First-principles data

Task: estimate the DFT-r2SCAN result for fluorite titanium dioxide (Fm-3m).
Answer: unit cell volume 110.2 Å³, number of atoms in the cell 12 and volume per atom 9.180 Å³

Task: estimate the optB88-vdW result for TaNb2W3C5 (Cm).
Answer: conventional cell volume 260.1 Å³, number of formula units Z 2 and volume per atom 11.82 Å³

Task: estimate the DFT-PBEsol result for Be2ThB2O7 (Pmn21).
Answer: volume of the unit cell (24 atoms) 199.2 Å³ and volume per atom 8.300 Å³

Q: What does DFT (LDA) give for TaNbV (Imma)?
A: The cell volume (12 atoms) is 191.2 Å³ and the volume per atom is 15.93 Å³.